Compound & Space group & Case & Theory & Result & observed \\
\hline
FeAsTe & P21/c & temperature: 300 & DFT (r2SCAN) & κ$_L$ along c at 300 K (r2SCAN-BTE) 18.62 W/m·K & - \\
TaOI$_2$ & Pmma & temperature: 300 & r2SCAN+rVV10 & κ$_L$ along c at 300 K (r2SCAN-BTE) 11.69 W/m·K & - \\
Li$_3$GaAs$_2$ & Cmce & temperature: 300, grain: 50 & DFT (r2SCAN) & κ$_L$ along c at 300 K (r2SCAN-BTE) 5.36 W/m·K; fraction of bulk lattice thermal conductivity retained at a grain size of 50 nm at 300 K (r2SCAN) 53 % & - \\
wakefieldite (YVO$_4$) & - & temperature: 300 & DFT (r2SCAN) & κ$_L$ along c at 300 K (r2SCAN-BTE) 11.45 W/m·K & thermal conductivity = 9.5 W/(m K) (single crystal, along c, undoped, approximate literature average) \\